r2SCAN+rVV10 run on HCl (space group P63/mcm) finished: unit cell volume = 228.5 Å³, number of atoms in the cell = 12
MACE-MPA-0 (machine-learned potential) run on GaMn₅ (space group Cmmm, No. 65) (remark: doubtful: it relaxed to a cell whose proportions differ from the given one's by over 8%) finished: unit cell volume = 142.0 Å³, number of atoms in the cell = 12